Simulation summary

potassium lanthanum ruthenium oxide KLa2RuO6 in C2/m by HSEsol (remark: not the ground state) → cell volume V 291.4 Å³, number of atoms in the cell 20
tellurium tetrabromide in I-43m by r²SCAN+D4 → cell volume V (Z = 8) 1408 Å³
Mg2YPd2 intermetallic in I4/mmm by SevenNet-0 (machine-learned potential) → cell volume V 207.1 Å³, number of formula units Z 2, volume per atom 20.71 Å³
NbOBrI2 in C2/m by vdW-DF-cx → cell volume V (20 atoms) 556.6 Å³
HgZn2S2Se in R3m by r2SCAN → cell volume V (hexagonal axes, Z = 3) 406.4 Å³
Nb8Pd intermetallic in I4/mmm by r2SCAN → cell volume V 317.7 Å³, number of atoms in the cell 18
Ti3W5 intermetallic in Im-3m by HSE03+SOC → cell volume V (16 atoms) 253.0 Å³
Hf2TiS3Se3 in Cm by r²SCAN+D3(BJ) → cell volume V 408.0 Å³, number of atoms in the cell 18, volume per atom 22.67 Å³
Sc4RhAu2Ga intermetallic in R-3m by HSE06 → cell volume V (hexagonal axes) 448.5 Å³, number of formula units Z 3
magnesium aluminum boride MgAlB4 in P6/mmm by r2SCAN → cell volume V 53.27 Å³, number of formula units Z 1
PdAg2 intermetallic in Pnma by MACE-MPA-0 (machine-learned potential) → cell volume V 208.9 Å³, number of atoms in the cell 12, volume per atom 17.41 Å³
tantalum phosphide in I4_1md by optB88-vdW → cell volume V (Z = 4) 127.9 Å³